Computed values

[r2SCAN] trigonal AuNi2Te6 in No. 162: unit cell volume = 218.9 Å³, number of formula units Z = 1, volume per atom = 24.32 Å³
[r2SCANh] triclinic In18Mo2NiO36 in No. 1: unit cell volume (Z = 1) = 689.7 Å³
[PBE+D3(BJ)] trigonal Ga3P2Sb in No. 156: unit cell volume (Z = 1) = 139.3 Å³
[PET-OMat-S (machine-learned potential)] cubic AgCuMgY in No. 216: unit cell volume (16 atoms) = 319.9 Å³
[revPBE] Ag2CdPb in F-43m: unit cell volume (16 atoms) = 370.5 Å³
[r2SCAN+D3(BJ)] tetragonal AlInN2 in No. 123: unit cell volume = 42.56 Å³, number of atoms in the cell = 4
[PET-OMat-S (machine-learned potential)] cubic Ru3Ti5 in No. 229: unit cell volume (Z = 2) = 240.6 Å³
[PET-OMAD-S (machine-learned potential)] monoclinic Nb7V in No. 10: unit cell volume = 136.1 Å³, number of atoms in the cell = 8
[r2SCAN] Cu6Si in P4/mmm: unit cell volume = 87.39 Å³, number of atoms in the cell = 7
[rigid-ion Morse (force field)] rutile O2Sn in No. 136: unit cell volume (Z = 2) = 71.80 Å³
[r2SCAN+rVV10] monoclinic La4SbSeTe2 in No. 10: unit cell volume = 261.0 Å³, number of formula units Z = 1
[HSE06+D3] Ga4Se3S in Pm: unit cell volume (8 atoms) = 195.3 Å³
[PBEsol] orthorhombic Mg3SSe3Zn in No. 38: unit cell volume (16 atoms) = 314.0 Å³
[PBEsol] CaTi2S4 in P2/m: unit cell volume = 134.4 Å³, number of formula units Z = 1
[HSE12s] hexagonal AsIrSr in No. 194: unit cell volume = 138.7 Å³, number of formula units Z = 2, volume per atom = 23.12 Å³
[PET-OMat-S (machine-learned potential)] CsCl-type RhTi: unit cell volume = 29.98 Å³, number of atoms in the cell = 2